crystal; symmetry; theory; smaller of the donor d-orbital contribution to the VBM and the acceptor d-orbital contribution to the CBM [%]
ZnCoW2O8; P2; r²SCAN+U; 63